Computed values

Task: estimate the DFT (PBE) result for CSiO4 (space group #173).
Answer: volume of the conventional unit cell (12 atoms) 140.4 Å³

Q: What does r2SCAN+rVV10 give for Ni2ZrS4 (space group #156)?
A: The unit-cell volume (77 atoms) is 1344 Å³.

Q: What does DFT (r2SCAN) give for germanium(IV) selenide (space group #152)?
A: The unit-cell volume is 246.2 Å³, the number of atoms in the cell is 9 and the volume per atom is 27.35 Å³.

Q: What does r2SCAN+rVV10 give for Cs2C14Te3 (space group #2)?
A: The volume of the conventional unit cell is 757.7 Å³ and the number of atoms in the cell is 38.

Q: What does optB86b-vdW give for Cd5Te4I2 (space group #115)?
A: The unit-cell volume is 404.8 Å³, the number of formula units Z is 1 and the volume per atom is 36.80 Å³.

Q: What does MACE-MPA-0 (machine-learned potential) give for ErPt5 (space group #191)?
A: The unit cell volume is 109.8 Å³ and the number of atoms in the cell is 6.

Q: What does hybrid DFT (HSE06) give for ordered AuGa0.5Al0.5Se2 (space group #121)?
A: The cell volume V (16 atoms) is 391.4 Å³ and the volume per atom is 24.46 Å³.

Task: estimate the PET-MAD-S 1.6+D3(BJ) (machine-learned potential) result for As4S3Se3 (space group Cm).
Answer: cell volume 465.1 Å³ and number of formula units Z 2

Q: What does DFT (PBEsol) give for AgZnIn (space group P3m1)?
A: The unit cell volume is 55.50 Å³ and the number of formula units Z is 1.

Q: What does DFT (r2SCAN) give for BiIn2GaO6 (space group #146)?
A: The unit cell volume (hexagonal axes, 30 atoms) is 376.6 Å³ and the volume per atom is 12.55 Å³.

Q: What does BLYP give for anti-Ruddlesden–Popper Ca4Bi2O?
A: The volume of the unit cell (Z = 2) is 390.6 Å³.

Task: estimate the PET-OMat-S (machine-learned potential) result for HfAuCuIn (space group F-43m).
Answer: unit cell volume (Z = 4) 289.2 Å³

Q: What does PBE+D3 give for beta-selenium(IV) chloride?
A: The unit-cell volume is 2191 Å³ and the number of atoms in the cell is 80.

Q: What does DFT (r2SCAN) give for ScGeNO2 (space group #74)?
A: The unit-cell volume (Z = 4) is 201.0 Å³.

Task: estimate the HISS result for BeZnCd2SeTe3 (space group #8).
Answer: cell volume (16 atoms) 452.6 Å³

Task: estimate the r2SCAN+D3(BJ)-ATM result for K2HSeI (space group #11).
Answer: cell volume (Z = 2) 323.5 Å³

Task: estimate the DFT (r2SCAN) result for TaCu5Al4 (space group #123).
Answer: cell volume V (10 atoms) 132.0 Å³ and volume per atom 13.20 Å³

Task: estimate the DFT (r2SCAN) result for Sc3Zr4Tc16Zn (space group #156).
Answer: cell volume (Z = 1) 400.3 Å³

Task: estimate the AM05 result for GdFe3(BO3)4 (space group R32).
Answer: cell volume (hexagonal axes, Z = 3) 600.0 Å³

Task: estimate the r2SCAN+rVV10 result for SrIn2Te2Se2 (space group #66).
Answer: conventional cell volume (Z = 4) 913.9 Å³ and volume per atom 32.64 Å³

Q: What does rev-vdW-DF2 give for Pr2Te4O11 (space group #15)?
A: The unit cell volume (68 atoms) is 1053 Å³.

Q: What does DFT (PBEsol) give for Be2Zn3Se5 (space group #160)?
A: The unit cell volume (hexagonal axes, Z = 3) is 604.9 Å³.

Task: estimate the PBE0 result for Sr3Mg8V(PO4)8 (space group #147).
Answer: conventional cell volume 697.3 Å³ and number of atoms in the cell 52

Q: What does SG4 give for LaIr5Al2 (space group #139)?
A: The volume of the unit cell is 244.7 Å³ and the number of formula units Z is 2.